Calculations on N₅Sc₆ (C2/m, No. 12) with SevenNet-l3i5 (machine-learned potential) yield a unit cell volume (22 atoms) of 282.1 Å³.

Calculations on GaLiPtTi (F-43m, No. 216) with r²SCAN yield a volume of the unit cell of 226.4 Å³, a number of atoms in the cell of 16 and a volume per atom of 14.15 Å³.

With r²SCAN, we obtain for SmTl (P4/mmm, No. 123) a volume of the conventional unit cell of 56.22 Å³ and a number of atoms in the cell of 2.

Calculations on AgIr₄Ni₂ (Imm2, No. 44) with vdW-DF3-opt2 yield a unit cell volume (Z = 2) of 192.4 Å³.

With PBEsol, we obtain for Ca2Rh2Hg (Immm) a cell volume (10 atoms) of 209.6 Å³.

With LDA, we obtain for Pb₂SeTe (R-3m, No. 166) a unit cell volume (hexagonal axes) of 353.6 Å³ and a number of formula units Z of 3.

With PBEsol, we obtain for TiVSn2S8 (C2/m) a unit cell volume of 503.2 Å³, a number of atoms in the cell of 24 and a volume per atom of 20.97 Å³.

With r2SCAN+rVV10, we obtain for AlNaS₄Zn₂ (Pmn2₁, No. 31) a conventional cell volume of 335.8 Å³ and a number of atoms in the cell of 16.